First-principles data

crystal	space group	theory	enthalpy of mixing ΔH_mix from the Pm end members ZrTi₃O₈ and ZrHf₃O₈ [meV/atom]
TiHf₂ZrO₈	Pm, #6	PBE	5.256